First-principles data

hexagonal Fe6Ge2Si (No. 189) by r2SCAN meta-GGA => Fe 3d projected DOS at the Fermi level (states/eV per Fe atom) 0.41, Ge 4s projected DOS at the Fermi level (states/eV per Ge atom) 0.027, Ge 4p projected DOS at the Fermi level (states/eV per Ge atom) 0.12, Si 3p projected DOS at the Fermi level (states/eV per Si atom) 0.068
orthorhombic MgZrCo (No. 63) by r2SCAN meta-GGA => Zr 4d projected DOS at the Fermi level (states/eV per Zr atom) 0.76, Co 3d projected DOS at the Fermi level (states/eV per Co atom) 0.51
trigonal Mo2C (No. 164) by r2SCAN meta-GGA => Mo 4d projected DOS at the Fermi level (states/eV per Mo atom) 0.63, C 2p projected DOS at the Fermi level (states/eV per C atom) 0.061
orthorhombic Sc3Sn4 (No. 63) by r2SCAN meta-GGA => Sc 3d projected DOS at the Fermi level (states/eV per Sc atom) 0.61, Sn 5s projected DOS at the Fermi level (states/eV per Sn atom) 0.019, Sn 5p projected DOS at the Fermi level (states/eV per Sn atom) 0.18
cubic AlTa4Se8 (No. 216) by r2SCAN meta-GGA => Al 3p projected DOS at the Fermi level (states/eV per Al atom) 0.099, Ta 5d projected DOS at the Fermi level (states/eV per Ta atom) 1.45, Se 4p projected DOS at the Fermi level (states/eV per Se atom) 0.11
monoclinic Y2V4Al3N3 (No. 15) by r2SCAN meta-GGA => Y 4d projected DOS at the Fermi level (states/eV per Y atom) 0.27, V 3d projected DOS at the Fermi level (states/eV per V atom) 0.98, Al 3p projected DOS at the Fermi level (states/eV per Al atom) 0.12, N 2p projected DOS at the Fermi level (states/eV per N atom) 0.095
Zr2Ni2Sn (P42/mnm) by r2SCAN meta-GGA => Zr 4d projected DOS at the Fermi level (states/eV per Zr atom) 0.73, Ni 3d projected DOS at the Fermi level (states/eV per Ni atom) 0.32, Sn 5s projected DOS at the Fermi level (states/eV per Sn atom) 0.023, Sn 5p projected DOS at the Fermi level (states/eV per Sn atom) 0.19
orthorhombic Ce2AcPt4 (No. 71) by r2SCAN meta-GGA => Ce 5d projected DOS at the Fermi level (states/eV per Ce atom) 0.62, Ce 4f projected DOS at the Fermi level (states/eV per Ce atom) 2.76, Ac 6d projected DOS at the Fermi level (states/eV per Ac atom) 0.79, Ac 5f projected DOS at the Fermi level (states/eV per Ac atom) 0.10, Pt 5d projected DOS at the Fermi level (states/eV per Pt atom) 0.20
orthorhombic BaSrSn2Bi (No. 44) by r2SCAN+rVV10 => Ba 5d projected DOS at the Fermi level (states/eV per Ba atom) 0.33, Sr 4d projected DOS at the Fermi level (states/eV per Sr atom) 0.39, Sn 5s projected DOS at the Fermi level (states/eV per Sn atom) 0.046, Sn 5p projected DOS at the Fermi level (states/eV per Sn atom) 0.31, Bi 6s projected DOS at the Fermi level (states/eV per Bi atom) 0.006, Bi 6p projected DOS at the Fermi level (states/eV per Bi atom) 0.30
orthorhombic SmNiGe (No. 62) by r2SCAN meta-GGA => Sm 5d projected DOS at the Fermi level (states/eV per Sm atom) 0.61, Ni 3d projected DOS at the Fermi level (states/eV per Ni atom) 0.83, Ge 4s projected DOS at the Fermi level (states/eV per Ge atom) 0.025, Ge 4p projected DOS at the Fermi level (states/eV per Ge atom) 0.57
CrAl2 (Cmcm) by r2SCAN meta-GGA => Cr 3d projected DOS at the Fermi level (states/eV per Cr atom) 0.53, Al 3p projected DOS at the Fermi level (states/eV per Al atom) 0.11
orthorhombic ScZr3Ir4 (No. 47) by r2SCAN meta-GGA => Sc 3d projected DOS at the Fermi level (states/eV per Sc atom) 0.53, Zr 4d projected DOS at the Fermi level (states/eV per Zr atom) 0.88, Ir 5d projected DOS at the Fermi level (states/eV per Ir atom) 0.48
tetragonal NiRuAl2 (No. 123) by r2SCAN meta-GGA => Ni 3d projected DOS at the Fermi level (states/eV per Ni atom) 0.35, Ru 4d projected DOS at the Fermi level (states/eV per Ru atom) 0.51, Al 3p projected DOS at the Fermi level (states/eV per Al atom) 0.16
hexagonal Mo2GeB (No. 194) by r2SCAN meta-GGA => Mo 4d projected DOS at the Fermi level (states/eV per Mo atom) 0.65, Ge 4s projected DOS at the Fermi level (states/eV per Ge atom) 0.057, Ge 4p projected DOS at the Fermi level (states/eV per Ge atom) 0.20, B 2p projected DOS at the Fermi level (states/eV per B atom) 0.11
cubic TiCo4Al (No. 216) by r2SCAN meta-GGA => Ti 3d projected DOS at the Fermi level (states/eV per Ti atom) 0.75, Co 3d projected DOS at the Fermi level (states/eV per Co atom) 1.18, Al 3p projected DOS at the Fermi level (states/eV per Al atom) 0.36
orthorhombic GeTeSe (No. 71) by r2SCAN+rVV10 => Ge 4s projected DOS at the Fermi level (states/eV per Ge atom) 0.077, Ge 4p projected DOS at the Fermi level (states/eV per Ge atom) 0.031, Te 5s projected DOS at the Fermi level (states/eV per Te atom) 0.002, Te 5p projected DOS at the Fermi level (states/eV per Te atom) 0.47, Se 4p projected DOS at the Fermi level (states/eV per Se atom) 0.079
hexagonal ErV6Sn6 (No. 191) by r2SCAN meta-GGA => Er 5d projected DOS at the Fermi level (states/eV per Er atom) 0.14, V 3d projected DOS at the Fermi level (states/eV per V atom) 0.51, Sn 5s projected DOS at the Fermi level (states/eV per Sn atom) 0.010, Sn 5p projected DOS at the Fermi level (states/eV per Sn atom) 0.089
hexagonal Zr5CAs3 (No. 193) by r2SCAN meta-GGA => Zr 4d projected DOS at the Fermi level (states/eV per Zr atom) 0.80, C 2p projected DOS at the Fermi level (states/eV per C atom) 0.18, As 4s projected DOS at the Fermi level (states/eV per As atom) 0.023, As 4p projected DOS at the Fermi level (states/eV per As atom) 0.13
cubic FeCoGaSi (No. 216) by r2SCAN meta-GGA => Fe 3d projected DOS at the Fermi level (states/eV per Fe atom) 0.32, Co 3d projected DOS at the Fermi level (states/eV per Co atom) 0.28, Ga 4s projected DOS at the Fermi level (states/eV per Ga atom) 0.004, Ga 4p projected DOS at the Fermi level (states/eV per Ga atom) 0.076, Si 3p projected DOS at the Fermi level (states/eV per Si atom) 0.071
orthorhombic YCrSi2 (No. 63) by r2SCAN meta-GGA => Y 4d projected DOS at the Fermi level (states/eV per Y atom) 0.21, Cr 3d projected DOS at the Fermi level (states/eV per Cr atom) 0.46, Si 3p projected DOS at the Fermi level (states/eV per Si atom) 0.14
HoAu3Al7 (R-3c) by r2SCAN meta-GGA => Ho 5d projected DOS at the Fermi level (states/eV per Ho atom) 0.28, Au 5d projected DOS at the Fermi level (states/eV per Au atom) 0.035, Al 3p projected DOS at the Fermi level (states/eV per Al atom) 0.16
hexagonal MgNb3Se6 (No. 182) by r2SCAN meta-GGA => Nb 4d projected DOS at the Fermi level (states/eV per Nb atom) 0.98, Se 4p projected DOS at the Fermi level (states/eV per Se atom) 0.10
orthorhombic Sr2Ni2Ir (No. 71) by r2SCAN meta-GGA => Sr 4d projected DOS at the Fermi level (states/eV per Sr atom) 0.18, Ni 3d projected DOS at the Fermi level (states/eV per Ni atom) 0.62, Ir 5d projected DOS at the Fermi level (states/eV per Ir atom) 0.84
orthorhombic In3Te (No. 59) by r2SCAN+rVV10 => In 5s projected DOS at the Fermi level (states/eV per In atom) 0.088, In 5p projected DOS at the Fermi level (states/eV per In atom) 0.27, Te 5s projected DOS at the Fermi level (states/eV per Te atom) 0.041, Te 5p projected DOS at the Fermi level (states/eV per Te atom) 0.27